Simulation summary

magnesium stannide (Mg$_{2}$Sn) (P6$_{3}$/mmc), on the lattice of Mg2Ga
functional: PBEsol+D3
remark: doubtful
DOS near E$_{F}$ (about ±0.2 eV): 0.360 states/eV per atom

CrGa (P2$_{1}$)
functional: r2SCAN meta-GGA
DOS near E$_{F}$ (about ±0.2 eV): 0.434 states/eV per atom
maximum site-projected spin moment: 3.394 μ_B